r²SCAN+rVV10 gives TaNi2Te2S in P21/m an elastic constant (C46) of 13.3 GPa.